At the HSE06 with spin-orbit coupling where it matters, averaged at 300 K, over all directions level, FeMo3S4 [P-1] (remark: without spin-orbit coupling) shows an average effective mass of holes with the HSE06 hybrid functional of 1.53 m_e.

At the HSE06 with spin-orbit coupling where it matters, averaged at 300 K, over all directions level, half-Heusler TiNiSn [F-43m] (carriers: holes) shows an average effective mass of holes with the HSE06 hybrid functional of 1.27 m_e.